Simulation summary

r2SCAN gives Ga3Pd5Pt2 in C2/m, #12 a partial DOS of Pd 4d states at EF per eV and Pd atom of 0.22, a partial DOS of Pt 5d states at EF per eV and Pt atom of 0.21, a partial DOS of Ga 4s states at EF per eV and Ga atom of 0.068 and a partial DOS of Ga 4p states at EF per eV and Ga atom of 0.23.